Calculated properties

compound  space group  theory  result
Ti₂CuN  P6₃/mmc  DFT (r2SCAN)  unit cell volume 99.12 Å³; number of formula units Z 2
K₃Sr₂PaTe₆  C2/m  r2SCAN+rVV10  unit cell volume (24 atoms) 908.9 Å³; volume per atom 37.87 Å³
MgSnPSb  I212121  DFT-PBEsol  volume of the unit cell (16 atoms) 465.1 Å³
BaAl₂PbSi  P3m1  DFT-PBE  cell volume 140.3 Å³; number of formula units Z 1